First-principles data

| crystal | space group | system | functional | remark | result |
|---|---|---|---|---|---|
| ordered Ta0.5Nb2.5W | I4/mmm, tetragonal | - | r2SCAN meta-GGA | - | Ta 5d electron count per atom (filled states) 3.9; centroid of the occupied Ta 5d PDOS (EF = 0) -1.64 eV; Nb 4d electron count per atom (filled states) 4.3; centroid of the occupied Nb 4d PDOS (EF = 0) -1.83 eV; W 5d electron count per atom (filled states) 4.9; centroid of the occupied W 5d PDOS (EF = 0) -1.96 eV |
| KSrPS4 | Pnma, orthorhombic | - | r2SCAN+rVV10 | - | hull distance 0.0 meV atom⁻¹; E_coh 4.05 eV per atom; ρ_calc 2.63 g cm⁻³ |
| CsRbCaCl4 | I4mm | - | r2SCANh | - | calculated Eg 6.35 eV |
| A15 Nb3Pt | Pm-3n, cubic | Ta_Pt center, 1 in 8 | MS-PBEl | - | DOS near EF (about ±0.4 eV) 0.972 states/eV per atom |
| Ba2BeAs2 | Ibam, orthorhombic | - | r2SCAN+rVV10 shifted to the HSE06 gap | - | calculated absorption edge offset above Eg 0.11 eV; threshold energy for direct absorption of 10 per micrometer 2.15 eV; α_direct at λ = 589 nm 8.7 per μm; ideal PCE at 0.5 μm absorber thickness (direct transitions only) 28.2 % |
| Co2PdNb4Se12 | C2/m, monoclinic | - | r2SCAN+SOC | The undoped crystal's own electrons and holes change the coefficient by 10 μV/K or more up to 10²⁰ per cm³ at 300 K, up to 10²¹ at 600 K and up to 10²¹ at 900 K, and the second set's often at heavier doping and lower temperature too. Those values, of which some even have their sign reversed, hang on the overlap, and on giving electrons and holes the same relaxation time. r2SCAN can close a real gap | electrical conductivity per relaxation time σ/τ of the undoped material in its most conductive direction at 600 K 59 ×10¹⁸ per Ω m s; electrical conductivity per relaxation time σ/τ of the undoped material in its most conductive direction at 900 K 65 ×10¹⁸ per Ω m s; undoped electrical conductivity over relaxation time along the second principal axis at 300 K 1.9 ×10¹⁸ per Ω m s; undoped electrical conductivity over relaxation time along the second principal axis at 600 K 1.9 ×10¹⁸ per Ω m s; undoped electrical conductivity over relaxation time along the second principal axis at 900 K 2.0 ×10¹⁸ per Ω m s |
| Ba2IrCuO6 | I4/m, tetragonal | +3% biaxial strain in the (100) plane | DFT (PBEsol) | - | unit cell dimension c 8.941 Å; ρ_calc 7.661 g cm⁻³; average nearest-neighbour interatomic distance 2.103 Å; minimum distance from Ba to its nearest neighbors 2.703 Å; longest Ba bond length in the first coordination shell 3.164 Å; strain perpendicular to the (100) plane -2.183 % |
| CePd6Bi | P4/mmm, tetragonal | - | r2SCAN meta-GGA | - | mean atomic volume 17.4 Å3/atom |
| CsPuVCl6 | P312, trigonal | - | HSE06 hybrid DFT | - | highest Pu on-site moment magnitude within atom-centered spheres 4.70 μB; highest V on-site moment magnitude within atom-centered spheres 2.50 μB |
| BaNb4O6(001)/WN(10-10) | - | - | r2SCAN+rVV10 | - | interfacial work of separation 2.60 J/m2; minimum atom–atom distance between film and substrate 2.17 Å; work function difference (BaNb4O6 minus WN) -2.31 eV |
| CaSn4Te5 | I4/mmm, tetragonal | - | r2SCAN+rVV10 | - | B0 45 GPa |
| TiTa2Mo6 | P-31m, trigonal | - | r2SCAN meta-GGA | - | ωp 6.51 eV; Fermi-surface rms average of vF 6.47 ×10⁵ m/s; ρλ 8.22 ×10⁻¹⁶ Ω m²; ħω_p,min 6.18 eV; highest plasma frequency ωp in any direction 7.12 eV; ρλ product along the best axis 6.77 ×10⁻¹⁶ Ω m² |
| Cs2AuIF8 | Immm, orthorhombic | - | r2SCAN meta-GGA | - | Cs 5p electron count per atom (filled states) 6.0; DOS-weighted average of E − E_VBM over occupied Cs 5p states -6.25 eV; Au 5d electron count per atom (filled states) 8.6; DOS-weighted average of E − E_VBM over occupied Au 5d states -3.72 eV; I 5p electron count per atom (filled states) 3.0; DOS-weighted average of E − E_VBM over occupied I 5p states -3.07 eV |
| amorphous Al0.9Ba0.1O1.05N0.26 on 4H-SiC | - | - | dielectric-dependent PBE0 | a learned potential made the glass | calculated Eg,ins 5.419 eV |
| Y2N | R-3m, rhombohedral | - | r2SCAN+rVV10 | - | formation energy from the elements -1.28 eV per atom |
| V6SnP | Pm-3 | - | r2SCAN meta-GGA | - | mean atomic volume 13.6 Å3/atom |
| MnCo6B3 | P6_3mc, hexagonal | - | r2SCAN meta-GGA | - | ρ_calc 7.95 g cm⁻³; energy above the convex hull of competing phases 71 meV atom⁻¹; E_coh 5.17 eV per atom; DOS at the Fermi level 0.51 per eV per atom |
| MgCdZn2Te4 | Amm2, orthorhombic | - | r2SCAN meta-GGA | - | me* 0.12 m_e |
| TiNbCo4 | F-43m, cubic | - | r2SCAN meta-GGA | metallic, and in good metals electrons carry most of the heat | bulk/shear modulus ratio 2.48; longitudinal elastic wave velocity (vl) 6.06 km s⁻¹; S-wave velocity VS 3.10 km s⁻¹; average acoustic velocity 3.47 km s⁻¹; Debye temp. 444 K; theoretical minimum κL 1.3 W m-1 K-1 |
| CdS (cadmium(II) sulfide) | R3m, rhombohedral | - | r2SCAN+rVV10 | - | vibrational free energy F_vib at T = 50 K 31 meV atom⁻¹; vibrational free energy F_vib at T = 100 K 25 meV atom⁻¹; vibrational free energy F_vib at T = 200 K 3 meV atom⁻¹; vibrational free energy F_vib at T = 298 K -30 meV atom⁻¹; vibrational free energy F_vib at T = 600 K -174 meV atom⁻¹; vibrational free energy F_vib at T = 1000 K -424 meV atom⁻¹ |
| CuV(PO4)2 | P2_1/m, monoclinic | at 600 K | r2SCAN meta-GGA | - | lattice thermal conductivity κL of an individual 100 nm crystallite along the a axis 2.1 W m-1 K-1; κL ∥ b (within one 100 nm grain) 3.2 W m-1 K-1; c-axis lattice thermal conductivity of a single 100 nm grain 2.7 W m-1 K-1 |
| BaSr7Rh8Te8O48 | C2, monoclinic | - | r2SCAN meta-GGA | - | B0 103 GPa |
| Ac4N2Se2O | Cm, monoclinic | - | DFT (PBEsol) | doubtful: the cell and its end members may not have kept one structure | mixing enthalpy with respect to C2/m Ac4N2O3 and C2/m Ac4N2Se3 9.604 meV atom⁻¹ |
| BaPd2Au10 | Fmmm, orthorhombic | - | r2SCAN meta-GGA | - | Ba 5d PDOS at EF (states/eV/Ba atom) 0.25; Pd 4d PDOS at EF (states/eV/Pd atom) 0.34; Au 5d PDOS at EF (states/eV/Au atom) 0.080 |